First-principles data

crystal, symmetry, system, method, result
hexagonal Al3NiPt2Hf3, "P-62m, #189", uniaxial strain ε = +1.6% along [0001], LDA, atomic volume 16.1 Å³/atom
orthorhombic Al3FeMnSi, "Amm2, #38", -, r²SCAN, atomic volume 12.2 Å³/atom
SrPt2SnBi, P21/m, 119Sn Mössbauer spectrum, r²SCAN+rVV10, "δIS (Sn, rel. to CaSnO3 or SnO2) 1.63 mm/s; quadrupole splitting (QS) at the Sn site 0.58 mm/s; electric field gradient Vzz at Sn -6.81 ×10²¹ V/m²; asymmetry parameter of the electric field gradient at Sn 0.44"
triclinic W2HgZn3O8, "P1, #1", -, r²SCAN, harmonic mean of the directional hole effective masses 0.602 m₀; highest Gamma-point phonon wavenumber of the calculated cell 907.3 cm⁻¹
rhombohedral In4CrMgSe8, "R3m, #160", -, r²SCAN, ΔEf -0.80 eV/atom
(2 2 1)-oriented cubic GaIn3As4 surface, "P-43m, #215", -, r²SCAN+rVV10, γ_surf 0.60 J m-2
tetragonal Bi2Pt7PdP2, "I4/mmm, #139", -, r²SCAN, volume-normalized absorption cross section of a small nanosphere in water (400–700 nm) 15 μm²/μm³; volume-normalized absorption cross section of a small nanosphere in water (700–1350 nm) 3.5 μm²/μm³
tetragonal GaCrSc2C, "P4/mmm, #123", -, r²SCAN, unscreened free-electron (Drude) plasma energy 3.37 eV; minimum unscreened ħω_p over polarizations 3.02 eV; first (lowest) plasmon energy 14.54 eV; solar absorptance αs (opaque) 53 %; daylight transmittance of a 10 nm film 26 %; width of the hyperbolic region 0.00 eV
tetragonal Ru2NiMo, "P4/mmm, #123", -, r²SCAN, resistivity–mean free path product along the worst axis 9.85 ×10⁻¹⁶ Ω m²
cubic AsTe, "Fm-3m, #225", Te 3d5/2, HSE, BE relative to EF 570.10 eV
(0 0 1)-oriented tetragonal USbTe surface, "P4/nmm, #129", Te termination above U, r²SCAN+rVV10, WF 4.78 eV
pyrite-type rhodium diselenide, "Pa-3, #205", -, r²SCAN+D3, shear modulus μ 58 GPa; Young's modulus (Y) 152 GPa